First-principles data

DFT-PBEsol gives Ti2Au2AlIn in P-4m2 a volume of the unit cell of 115.8 Å³ and a number of formula units Z of 1. BEEF-vdW gives MoAgPt in Cmmm a cell volume of 197.5 Å³ and a number of atoms in the cell of 12. MACE-MPA-0 (machine-learned potential) gives ScInTe2 in R-3m a conventional cell volume (hexagonal axes, 12 atoms) of 374.4 Å³. r2SCAN+rVV10 predicts that BaBe2P2 in I4/mmm has a conventional cell volume of 179.0 Å³ and a number of atoms in the cell of 10.